Simulation summary

crystal & symmetry & theory & result \\
\hline
tetragonal VCuAl$_2$ & P4/mmm & PET-OMAD-S (machine-learned potential) & cell volume V (Z = 1) 53.50 Å³; volume per atom 13.37 Å³ \\
tetragonal NaAgCdSiTe$_4$ & I$\bar{4}$ & PET-OMat-S (machine-learned potential) & cell volume 547.1 Å³; number of atoms in the cell 16 \\
trigonal Cd$_3$ZnS$_3$Te & P3m1 & r2SCAN & unit cell volume 209.2 Å³; number of atoms in the cell 8 \\
monoclinic TiRu$_2$P$_3$ & P2$_1$/c & r2SCAN+rVV10 & unit-cell volume (Z = 4) 333.4 Å³ \\
monoclinic IrNiGeSi & P2$_1$/m & PBE & unit cell volume (Z = 2) 114.6 Å³ \\
orthorhombic Y$_2$Au$_2$Ga & Cmmm & HSE06 & cell volume V 223.2 Å³; number of atoms in the cell 10; volume per atom 22.32 Å³ \\
omega-zirconium & - & r2SCAN & cell volume V 69.41 Å³; number of atoms in the cell 3; volume per atom 23.14 Å³ \\
tetragonal Na$_2$GeMoN$_4$ & I$\bar{4}$ & MACE-MPA-0 (machine-learned potential) & conventional cell volume (16 atoms) 239.1 Å³; volume per atom 14.95 Å³ \\
trigonal FeAlTeO$_6$ & P$\bar{3}$1c & HSE06 & unit cell volume (18 atoms) 183.1 Å³ \\
chalcopyrite magnesium silicon nitride & I$\bar{4}$2d & PBE & cell volume (Z = 4) 172.7 Å³; volume per atom 10.79 Å³ \\
Co & Im-3m & PBEsol & volume of the unit cell (2 atoms) 21.07 Å³ \\
monoclinic potassium wolframate & C2/m & vdW-DF2 & cell volume (28 atoms) 537.3 Å³ \\